First-principles data

half-Heusler ZrRhSb by MS0 => cell volume (Z = 4) 246.4 Å³
orthorhombic PtAu in Pmma by r2SCAN meta-GGA => conventional cell volume 65.95 Å³, number of formula units Z 2, volume per atom 16.49 Å³
Cd2HgZnS4 in P3m1 by Stillinger-Weber (force field) => unit cell volume 188.1 Å³, number of atoms in the cell 8, volume per atom 23.51 Å³
Rb4P21I in Cmcm by r2SCAN+rVV10 => cell volume 2848 Å³, number of atoms in the cell 104
tetragonal Bi$_{2}$TaNb$_{3}$Ge$_{4}$Sb$_{2}$ in I4mm by DFT (PBEsol) => conventional cell volume 462.1 Å³, number of formula units Z 2
tetragonal Fe$_{6}$InSb in P4/mmm by SOGGA11 => volume of the unit cell 118.0 Å³, number of atoms in the cell 8, volume per atom 14.75 Å³
hexagonal AgAl in P$\bar{6}$m2 by MACE-MPA-0 (machine-learned potential) => unit cell volume 33.75 Å³, number of formula units Z 1, volume per atom 16.88 Å³
Co2NiB in I-4 by r2SCAN meta-GGA => conventional cell volume (Z = 8) 292.4 Å³
orthorhombic Ba$_{2}$Se$_{3}$ in Cmc2$_{1}$ by DFT (PBEsol) => conventional cell volume 629.6 Å³, number of atoms in the cell 20
monoclinic Na$_{6}$ZnGe$_{2}$ in C2/m by r2SCAN meta-GGA => unit cell volume 444.6 Å³, number of formula units Z 2
rhombohedral Ni$_{3}$Fe in R$\bar{3}$m by EAM (force field) => unit cell volume (hexagonal axes, 12 atoms) 132.6 Å³
Th2Ru2Pb in Cmmm by r2SCAN meta-GGA => unit cell volume 239.6 Å³, number of formula units Z 2
BaSrMo2O8 in Pm by PET-OMAD-S (machine-learned potential) => volume of the unit cell 194.1 Å³, number of formula units Z 1, volume per atom 16.17 Å³
monoclinic SrAuO$_{2}$ in C2/m by MS-B86bl => conventional cell volume (16 atoms) 262.9 Å³
BeCd2HgTe4 in Pmm2 by WC => conventional cell volume 245.6 Å³, number of atoms in the cell 8, volume per atom 30.69 Å³
tetragonal Mg$_{7}$CdZn$_{8}$Si$_{16}$As$_{32}$ in I$\bar{4}$ by r2SCANh => unit cell volume 2863 Å³, number of atoms in the cell 128, volume per atom 22.37 Å³
tetragonal PtCo$_{3}$Ge$_{2}$ in P4mm by r2SCAN meta-GGA => volume of the unit cell (6 atoms) 78.47 Å³
tetragonal Fe$_{2}$RhSi in P4$_{2}$/mmc by r2SCAN meta-GGA => cell volume V 96.96 Å³, number of atoms in the cell 8
trigonal GeSi$_{7}$C$_{4}$ in P3m1 by GFN1-xTB (tight binding) => cell volume V 172.9 Å³, number of formula units Z 1, volume per atom 14.41 Å³
Ba2SrNBi in P4/mmm by HSE06 hybrid DFT => unit cell volume 161.3 Å³, number of atoms in the cell 5
orthorhombic Co$_{5}$Al in Cmmm by r2SCAN meta-GGA => unit cell volume (12 atoms) 135.5 Å³
Nb2C in Pnma by vdW-DF3-opt1 => volume of the unit cell (Z = 4) 166.8 Å³
LuCoF5 in C2/c by DFT (PBEsol) => cell volume V (Z = 4) 393.4 Å³, volume per atom 14.05 Å³
orthorhombic PaO$_{2}$Cl in Cmcm by r2SCAN+rVV10 => volume of the unit cell (16 atoms) 312.3 Å³
rhombohedral AuAlTe$_{2}$ in R$\bar{3}$m by AM05 => unit-cell volume (hexagonal axes) 357.7 Å³, number of atoms in the cell 12
monoclinic InGa$_{3}$Te$_{2}$Se$_{2}$ in Cm by PET-OMat-S+D3(BJ) (machine-learned potential) => unit cell volume 455.1 Å³, number of atoms in the cell 16
cubic CuAl$_{5}$Se$_{8}$ in F$\bar{4}$3m by DFT-LDA => cell volume V (Z = 4) 1130 Å³
rock-salt CdS by r2SCAN meta-GGA => unit-cell volume (8 atoms) 162.2 Å³, volume per atom 20.27 Å³
monoclinic Pb$_{2}$NbO$_{2}$(SeO$_{3}$)$_{2}$Cl in P2$_{1}$ by HSE06 hybrid DFT => volume of the unit cell (28 atoms) 483.8 Å³
monoclinic Bi$_{2}$Si$_{2}$O$_{7}$ in C2/m by DFT (PBEsol) => unit cell volume (22 atoms) 305.8 Å³
Cd2SiO4 in Fddd by r2SCAN+rVV10 => volume of the unit cell 692.2 Å³, number of atoms in the cell 56
MnPdGe in P-62m by DFT (PBE) => unit cell volume 136.7 Å³, number of formula units Z 3